Q: What does LDA give for Co2KSe2 (I4/mmm)?
A: The unit cell volume is 179.2 Å³ and the number of formula units Z is 2.

Task: estimate the r²SCAN+rVV10 result for Hg2In4Rb (Cmmm).
Answer: unit cell volume 394.2 Å³ and number of atoms in the cell 14

Task: estimate the revPBE result for Ag8Se6Sn (Pmn21) (remark: it relaxed far from the starting structure).
Answer: unit cell volume (30 atoms) 758.7 Å³

Q: What does r²SCAN+rVV10 give for WMoTe4 (Pmn21)?
A: The unit cell volume is 315.7 Å³ and the number of atoms in the cell is 12.

Task: estimate the r2SCAN result for BaLu2NiO5 (Immm).
Answer: unit cell volume (18 atoms) 235.8 Å³

Q: What does r2SCAN give for tetragonal scheelite bismuth vanadate (I41/a)?
A: The unit cell volume is 304.8 Å³ and the number of atoms in the cell is 24.

Task: estimate the r2SCAN result for Ba2CdO2S2Zn (P3m1).
Answer: unit cell volume (8 atoms) 181.8 Å³ and volume per atom 22.72 Å³

Task: estimate the r2SCAN result for HgPbSn4TeSSe4 (Cmmm).
Answer: unit cell volume 660.0 Å³ and number of atoms in the cell 24

Task: estimate the MACE-MPA-0 (machine-learned potential) result for InGaSb2 (P3m1).
Answer: unit cell volume 395.4 Å³, number of formula units Z 3 and volume per atom 32.95 Å³

Task: estimate the r²SCAN+rVV10 result for Ca4ZrO6 (C2/m).
Answer: unit cell volume (22 atoms) 312.6 Å³ and volume per atom 14.21 Å³

Task: estimate the PET-OMat-S (machine-learned potential) result for PtPdCo2Si4 (Pm).
Answer: unit cell volume 107.8 Å³ and number of formula units Z 1

Q: What does r2SCAN give for Cu3Hf3SbSn3 (R3c)?
A: The unit cell volume (hexagonal axes, Z = 6) is 1151 Å³.

Task: estimate the r2SCAN result for MnAuF6 (R-3).
Answer: unit cell volume (hexagonal axes, Z = 3) 313.0 Å³

Q: What does LDA give for Se4Sn3Te2 (P3m1) (remark: doubtful: it relaxed to a cell whose proportions differ from the given one's by over 8%)?
A: The unit cell volume is 238.9 Å³ and the number of atoms in the cell is 9.

Task: estimate the r2SCAN result for Be2F8LiNa3 (C2/c).
Answer: unit cell volume 590.8 Å³ and number of atoms in the cell 56

Q: What does LDA give for RuTi2Zn (P4/mmm)?
A: The unit cell volume (4 atoms) is 56.37 Å³.